Simulation summary

Compound & Space group & Theory & Result \\
\hline
RbTlFeBr$_{4}$ & P2$_{1}$ & r2SCAN+U+rVV10 & Fe-projected spin moment magnitude from a calculation with spin-orbit coupling 3.52 μ_B \\
LiAcPu$_{2}$N$_{4}$ & Cmcm & r2SCAN meta-GGA & Pu-projected spin moment magnitude from a calculation with spin-orbit coupling 3.44 μ_B; N-projected spin moment magnitude from a calculation with spin-orbit coupling 0.14 μ_B; total spin magnetic moment with spin-orbit coupling 7.70 μB per formula unit \\
Ti$_{2}$PtAu & P4/mmm & r2SCAN meta-GGA & Ti-projected spin moment magnitude from a calculation with spin-orbit coupling 0.71 μ_B \\
Co$_{2}$NiPt & Pmm2 & r2SCAN meta-GGA & Co-projected spin moment magnitude from a calculation with spin-orbit coupling 2.08 μ_B; Ni-projected spin moment magnitude from a calculation with spin-orbit coupling 0.84 μ_B; Pt-projected spin moment magnitude from a calculation with spin-orbit coupling 0.36 μ_B; total spin magnetic moment with spin-orbit coupling 5.05 μB per formula unit \\
Eu$_{3}$Pt$_{2}$ & R$\bar{3}$ & r2SCAN meta-GGA & Eu-projected spin moment magnitude from a calculation with spin-orbit coupling 6.74 μ_B; total spin magnetic moment with spin-orbit coupling 21.15 μB per formula unit \\
YCr$_{4}$Cm$_{3}$O$_{12}$ & Pm & r2SCAN+U & Cr-projected spin moment magnitude from a calculation with spin-orbit coupling 2.37 μ_B; magnitude of the Cm spin magnetic moment with spin-orbit coupling 6.19 μ_B; total spin magnetic moment with spin-orbit coupling 6.83 μB per formula unit \\
Ca$_{2}$PtRuO$_{6}$ & C2/m & r2SCAN meta-GGA & Ru-projected spin moment magnitude from a calculation with spin-orbit coupling 1.12 μ_B \\
CeOsGe3 & I4mm & r2SCAN meta-GGA & Ce-projected spin moment magnitude from a calculation with spin-orbit coupling 0.89 μ_B \\
LiTl3U3Se8 & R-3m & r2SCAN+rVV10 & U-projected spin moment magnitude from a calculation with spin-orbit coupling 1.87 μ_B \\
Tl$_{3}$CrNp$_{2}$S$_{6}$ & C2/m & r2SCAN meta-GGA & Cr-projected spin moment magnitude from a calculation with spin-orbit coupling 3.08 μ_B; Np-projected spin moment magnitude from a calculation with spin-orbit coupling 3.37 μ_B \\
Ac$_{3}$Mg$_{2}$TcO$_{9}$ & P$\bar{3}$m1 & r2SCAN meta-GGA & Tc-projected spin moment magnitude from a calculation with spin-orbit coupling 1.11 μ_B; total spin magnetic moment with spin-orbit coupling 2.00 μB per formula unit \\
NaPu2Br6 & R3 & r2SCAN+U & Pu-projected spin moment magnitude from a calculation with spin-orbit coupling 5.05 μ_B; total spin magnetic moment with spin-orbit coupling 10.74 μB per formula unit \\
Mn2InTaO6 & R3 & r2SCAN+U & Mn-projected spin moment magnitude from a calculation with spin-orbit coupling 4.17 μ_B \\
Eu2YbN2 & P-3m1 & r2SCAN+rVV10 & Eu-projected spin moment magnitude from a calculation with spin-orbit coupling 6.50 μ_B; Yb-projected spin moment magnitude from a calculation with spin-orbit coupling 0.47 μ_B; total spin magnetic moment with spin-orbit coupling 13.90 μB per formula unit \\
Tl$_{3}$InV$_{2}$Cl$_{9}$ & C2/m & r2SCAN+U+rVV10 & V-projected spin moment magnitude from a calculation with spin-orbit coupling 2.10 μ_B \\
LiPaZrS4 & Imma & r2SCAN meta-GGA & Pa-projected spin moment magnitude from a calculation with spin-orbit coupling 0.80 μ_B; Zr-projected spin moment magnitude from a calculation with spin-orbit coupling 0.35 μ_B; total spin magnetic moment with spin-orbit coupling 1.76 μB per formula unit \\
VPd$_{2}$Pt$_{8}$ & C2/m & r2SCAN meta-GGA & V-projected spin moment magnitude from a calculation with spin-orbit coupling 0.47 μ_B; total spin magnetic moment with spin-orbit coupling 0.13 μB per formula unit \\
Tl2Rh2USe6 & C2/m & r2SCAN+rVV10 & U-projected spin moment magnitude from a calculation with spin-orbit coupling 1.61 μ_B; total spin magnetic moment with spin-orbit coupling 1.77 μB per formula unit \\
AmMo$_{2}$O$_{7}$F & P2/c & r2SCAN meta-GGA & Am-projected spin moment magnitude from a calculation with spin-orbit coupling 5.04 μ_B \\
TlVAsO$_{6}$ & C2 & r2SCAN meta-GGA & V-projected spin moment magnitude from a calculation with spin-orbit coupling 0.74 μ_B \\
CuZrI$_{6}$ & C2 & r2SCAN+U+rVV10 & Cu-projected spin moment magnitude from a calculation with spin-orbit coupling 0.24 μ_B \\
MnPd2Au5 & Pbam & r2SCAN meta-GGA & Mn-projected spin moment magnitude from a calculation with spin-orbit coupling 4.32 μ_B \\
Ta3W2Cr & Cmmm & r2SCAN meta-GGA & Cr-projected spin moment magnitude from a calculation with spin-orbit coupling 1.50 μ_B \\
Ag$_{6}$PuF$_{12}$ & R$\bar{3}$ & r2SCAN meta-GGA & Ag-projected spin moment magnitude from a calculation with spin-orbit coupling 0.21 μ_B; Pu-projected spin moment magnitude from a calculation with spin-orbit coupling 3.29 μ_B; total spin magnetic moment with spin-orbit coupling 1.90 μB per formula unit \\
GdPtSb & F-43m & r2SCAN meta-GGA & Gd-projected spin moment magnitude from a calculation with spin-orbit coupling 7.01 μ_B \\
HfTi2GaC & P4/mmm & r2SCAN meta-GGA & Ti-projected spin moment magnitude from a calculation with spin-orbit coupling 0.25 μ_B; total spin magnetic moment with spin-orbit coupling 0.93 μB per formula unit \\
Mg$_{5}$TiAu$_{6}$ & Immm & r2SCAN meta-GGA & Ti-projected spin moment magnitude from a calculation with spin-orbit coupling 0.33 μ_B; total spin magnetic moment with spin-orbit coupling 0.48 μB per formula unit \\
FrKMnBr4 & P21/m & r2SCAN+U+rVV10 & Mn-projected spin moment magnitude from a calculation with spin-orbit coupling 4.37 μ_B \\
Ni$_{2}$PuO$_{6}$ & Pnnm & r2SCAN+U & Ni-projected spin moment magnitude from a calculation with spin-orbit coupling 1.42 μ_B; Pu-projected spin moment magnitude from a calculation with spin-orbit coupling 1.26 μ_B; total spin magnetic moment with spin-orbit coupling 3.95 μB per formula unit \\
CuIrF$_{6}$ & C2/c & r2SCAN meta-GGA & Cu-projected spin moment magnitude from a calculation with spin-orbit coupling 0.74 μ_B \\
Rb$_{2}$NpBr$_{4}$F$_{2}$ & C2/m & r2SCAN+rVV10 & Np-projected spin moment magnitude from a calculation with spin-orbit coupling 2.39 μ_B \\
GdAuSn & P6$_{3}$mc & r2SCAN meta-GGA & Gd-projected spin moment magnitude from a calculation with spin-orbit coupling 7.08 μ_B \\